First-principles data

C11H18N2O2 (space group P-1)
functional: r2SCAN+rVV10
bulk modulus B: 12 GPa

Ta3NbPt5 (space group Imm2)
functional: PET-OMat-S (machine-learned potential)
bulk modulus B: 223 GPa

MnInGaS4 (space group R3m)
functional: r2SCAN+rVV10
bulk modulus B: 48 GPa

Ag5As (space group Amm2)
functional: r2SCAN
bulk modulus B: 98 GPa

Rb2Cu2Mn2TeS3 (space group C2)
functional: PET-OMat-S (machine-learned potential)
remark: not the ground state
bulk modulus B: 26 GPa

W4Mn3Fe5 (space group P-6m2)
functional: r2SCAN
bulk modulus B: 213 GPa

Ta4SeS (space group P4mm)
functional: r2SCAN+rVV10
bulk modulus B: 92 GPa

CaGe (space group Cmcm)
functional: r2SCAN
bulk modulus B: 52 GPa

La3YCu4 (space group P4/mmm)
functional: r2SCAN
bulk modulus B: 61 GPa

In3O (space group P-3m1)
functional: r2SCAN
bulk modulus B: 53 GPa

Hf12Sn3TaO32 (space group C2)
functional: r2SCAN
bulk modulus B: 182 GPa

SrRh4Sn6 (space group I-42m)
functional: r2SCAN
bulk modulus B: 111 GPa

NaGeO(OH)3 (space group R-3)
functional: r2SCAN+rVV10
bulk modulus B: 46 GPa

NaCu3Ni4O12 (space group Im-3)
functional: r2SCAN
bulk modulus B: 213 GPa

Fe3Co3Ge2 (space group Pmmm)
functional: r2SCAN
bulk modulus B: 194 GPa

LiBaBi (space group P4/nmm)
functional: PBEsol
bulk modulus B: 30 GPa

Sr6AlIr2O12 (space group C2/m)
functional: r2SCAN
bulk modulus B: 141 GPa

ordered Mn3Ge0.5Si0.5 (space group Amm2)
functional: r2SCAN
bulk modulus B: 97 GPa

Sc5Zn2Bi (space group I4/mcm)
functional: r2SCAN
bulk modulus B: 73 GPa

BaNi2In2 (space group C2/m)
functional: r2SCAN
bulk modulus B: 49 GPa

YScPdAu (space group Amm2)
functional: r2SCAN
bulk modulus B: 96 GPa

V4P2N (space group Pbam)
functional: r2SCAN
bulk modulus B: 204 GPa

ZrNb4Mo (space group C2/m)
functional: r2SCAN
bulk modulus B: 165 GPa

Fe3Mo (space group Pm-3n)
functional: r2SCAN
remark: doubtful
bulk modulus B: 199 GPa

Fe3Co2NiSi2 (space group R3m)
functional: r2SCAN
bulk modulus B: 208 GPa

SrCaSn2O6 (space group Pmn21)
functional: r2SCAN
bulk modulus B: 163 GPa

CaNiPt3O8 (space group R-3m)
functional: r2SCAN+U
bulk modulus B: 85 GPa

BaLa2In6 (space group P6/mmm)
functional: r2SCAN
bulk modulus B: 46 GPa

SrCuAl3 (space group I4mm)
functional: r2SCAN
bulk modulus B: 68 GPa

Cs2Zn3S4 (space group Ibam)
functional: r2SCAN+rVV10
bulk modulus B: 36 GPa

cubic Ni4N
functional: PBEsol
bulk modulus B: 236 GPa

Mn3Be (space group I4/mmm)
functional: r2SCAN
bulk modulus B: 76 GPa